DFT results

When Al4As3P [Pm-3m, no. 221] is calculated with LDA, the unit-cell volume is 138.0 Å³ and the number of atoms in the cell is 8.

We ran MACE-MPA-0 (machine-learned potential) on FeCo6NiPd [Cm, no. 8] and found that its unit-cell volume (Z = 2) is 210.3 Å³ and its volume per atom is 11.68 Å³.

We ran GGA-PBEsol on K2NaCrF6 [Fm-3m] and found that its unit-cell volume is 562.1 Å³ and its number of atoms in the cell is 40.

When Zr2AgIn [Cmmm, no. 65] is calculated with GGA-PBEsol, the unit-cell volume (8 atoms) is 161.5 Å³.

When CuAl5 [C2/m, no. 12] is calculated with HSE12s, the unit-cell volume (Z = 2) is 186.8 Å³ and the volume per atom is 15.56 Å³.

We ran GGA-PBEsol on Pb7SnS4Se4 [Cmmm, no. 65] and found that its unit-cell volume is 858.5 Å³ and its number of formula units Z is 2.

When SrAu2O4 [I41/a, no. 88] is calculated with r²SCAN, the unit-cell volume is 393.2 Å³, the number of atoms in the cell is 28 and the volume per atom is 14.04 Å³.

When cubic antiperovskite Sr3GeO [Pm-3m, no. 221] is calculated with LDA, the unit-cell volume is 121.1 Å³ and the number of formula units Z is 1.

When Pb5SSe4 [I4/mmm, no. 139] is calculated with PET-OMat-S (machine-learned potential), the unit-cell volume is 589.0 Å³ and the number of formula units Z is 2.

We ran HSE on KPO3 [R3m, no. 160] and found that its unit-cell volume (hexagonal axes, Z = 3) is 273.3 Å³.

When Nb3Sn2S5Se5 [P3m1, no. 156] is calculated with HSE06+D3(BJ), the unit-cell volume (Z = 1) is 308.2 Å³ and the volume per atom is 20.54 Å³.

We ran r²SCAN on MgCd4BeS3Te3 [Cm, no. 8] and found that its unit-cell volume is 656.1 Å³ and its number of atoms in the cell is 24.

When Sc3Se2S2 [C2/m, no. 12] is calculated with HSE, the unit-cell volume (Z = 2) is 295.8 Å³.

We ran GGA-PBEsol on LaSc3Se4O4 [C2, no. 5] and found that its unit-cell volume (Z = 2) is 395.1 Å³.

When KSr2CoO4 [C2/c, no. 15] is calculated with r2SCAN+U, the unit-cell volume is 521.6 Å³ and the number of formula units Z is 4.

We ran r²SCAN on MgCoNi [Imma, no. 74] and found that its unit-cell volume is 158.2 Å³ and its number of formula units Z is 4.

We ran SCAN+rVV10 on Mg2Zr2PdAuIn2 [P-4m2] and found that its unit-cell volume is 153.9 Å³ and its number of formula units Z is 1.

When CaMn2P2 [P-3m1, no. 164] is calculated with r²SCAN (remark: doubtful), the unit-cell volume (5 atoms) is 88.71 Å³ and the volume per atom is 17.74 Å³.

When NiIrO4 [Cmmm, no. 65] is calculated with r2SCANh, the unit-cell volume (Z = 2) is 122.4 Å³.

We ran r2SCANh on Cu7MnCr8O32 [P-1] and found that its unit-cell volume (48 atoms) is 562.6 Å³.

We ran r²SCAN on In3Sn [C2/m, no. 12] and found that its unit-cell volume (8 atoms) is 212.9 Å³.

We ran r²SCAN on half-Heusler VNiSb and found that its unit-cell volume (12 atoms) is 202.0 Å³ and its volume per atom is 16.83 Å³.

When GeO2 [I41/amd] is calculated with GGA-PBE, the unit-cell volume is 130.4 Å³ and the number of formula units Z is 4.

We ran LDA on KCuH2O2 [C2] and found that its unit-cell volume (12 atoms) is 147.2 Å³.